| Formula | Space group | System | Functional | Remark | Result |
|---|---|---|---|---|---|
| cubic Sc₂GeSe₄ | No. 227 | Sc-on-Ge antisite | r²SCAN+rVV10 with HSE06 band edges | - | transition level ε(+1/0) measured from the VBM 1.23 eV; transition level ε(+1/0) measured down from the CBM 0.02 eV |
| orthorhombic AlIn₃P₂Sb₂ | No. 38 | - | PET-OMAD-S (machine-learned potential) | - | bulk modulus 54 GPa |
| orthorhombic ReTb₂C₂ | No. 62 | - | r2SCAN | - | ρλ along the worst axis 33.9 ×10⁻¹⁶ Ω m² |
| glassy Si₀.₆₇Zr₀.₁₈Al₀.₁₅O₁.₉₂₅ | - | - | r²SCAN+rVV10 | a learned potential made the glass; this method failed its lab check; its conductivities tend to be low | vibrational thermal conductivity at 100 K in the Allen–Feldman model 0.407 W/m-K; vibrational thermal conductivity at 150 K in the Allen–Feldman model 0.560 W/m-K; vibrational thermal conductivity at 200 K in the Allen–Feldman model 0.666 W/m-K; vibrational thermal conductivity at 250 K in the Allen–Feldman model 0.743 W/m-K; vibrational thermal conductivity at 400 K in the Allen–Feldman model 0.881 W/m-K; vibrational thermal conductivity at 500 K in the Allen–Feldman model 0.931 W/m-K |